Calculations on the (2 1 1) facet of spinel tin(IV) nitride (terminated by a half-occupied layer of Sn₂N₄ over N) with r2SCAN meta-GGA yield a displacement of surface tin atoms away from the middle of the slab of 0.05 Å.
Calculations on the (0 0 1) facet of AsPd₅ (C2/m, monoclinic) (terminated by a half-occupied layer of Pd over Pd) with r2SCAN meta-GGA yield a displacement of surface palladium atoms away from the middle of the slab of -0.24 Å.
Calculations on the (1 1 0) facet of O₄VW (Cmmm, orthorhombic) (terminated by a half-occupied layer of V over O) with r2SCAN meta-GGA yield a displacement of surface vanadium atoms away from the middle of the slab of -0.55 Å.
With r²SCAN+U, we obtain for the (1 0 1̄) facet of Fe₂O₅Rb₄ (C2/c, monoclinic) (terminated by Rb over a half-occupied layer of O and Rb₂Fe₂O₃) a displacement of surface rubidium atoms away from the middle of the slab of 0.07 Å.
Calculations on the (101) surface of ZrGeSb (P4/nmm) (ending in Sb over Ge) with r2SCAN meta-GGA yield a displacement of surface antimony atoms away from the middle of the slab of -0.06 Å.
Calculations on the (1 1 2) facet of La₂MgPt₄Si₃ (P4̄m2, tetragonal) (terminated by PtSi over La₂MgPt₂Si) with r2SCAN meta-GGA yield a displacement of surface platinum atoms away from the middle of the slab of -0.28 Å and a displacement of surface silicon atoms away from the middle of the slab of -0.28 Å.
Calculations on the (110) surface of Rb2Co3S4 (Ibam) (ending in Rb over 2 S) with r2SCAN meta-GGA yield a displacement of surface rubidium atoms away from the middle of the slab of 0.00 Å.